Simulation summary

crystal  space group  theory  result
Ge3Se2Te  No. 15  r²SCAN  unit-cell volume (24 atoms) 572.6 Å³
strontium manganese oxide Sr3MnO5  No. 103  r2SCAN+U  unit-cell volume (36 atoms) 553.3 Å³
LiBrO3·H2O  P1  rev-vdW-DF2  unit-cell volume 91.28 Å³; number of formula units Z 1
intermetallic NbRu3  No. 194  r2SCAN+SOC  unit-cell volume (8 atoms) 116.2 Å³
nickel carbide Ni2C  No. 140  PET-OMat-S (machine-learned potential)  unit-cell volume 104.7 Å³; number of atoms in the cell 12
Ca2AgCuS2F2  P-4m2  PET-MAD-S 1.6 (machine-learned potential)  unit-cell volume (8 atoms) 129.4 Å³
Mg2HgZnS4  P3m1  HISS  unit-cell volume 179.7 Å³; number of formula units Z 1
Ba7Sb3O2  I4/mmm  r²SCAN  unit-cell volume 833.0 Å³; number of atoms in the cell 24
Ag2Se  Cmcm  r²SCAN  unit-cell volume 274.9 Å³; number of atoms in the cell 12
intermetallic Ca6Cu2Sn7  No. 12  GGA-PBE  unit-cell volume 814.8 Å³; number of formula units Z 2
Ba2InS3Cl  Amm2  r2SCAN+rVV10  unit-cell volume (14 atoms) 412.6 Å³; volume per atom 29.47 Å³
ordered Mg2SnS1.5Te1.5  No. 156  PET-MAD-S 1.6 (machine-learned potential)  unit-cell volume 286.5 Å³; number of atoms in the cell 12
C1b MnAuSb  -  r2SCAN+rVV10  unit-cell volume 260.2 Å³; number of atoms in the cell 12
CaCd2ZnO4  Pm  SevenNet-0 (machine-learned potential)  unit-cell volume (8 atoms) 128.2 Å³
CsScGeBr6  No. 149  GGA-PBEsol  unit-cell volume (Z = 1) 341.4 Å³; volume per atom 37.93 Å³
CsBiF6  R-3  r²SCAN  unit-cell volume (hexagonal axes, Z = 3) 448.8 Å³; volume per atom 18.70 Å³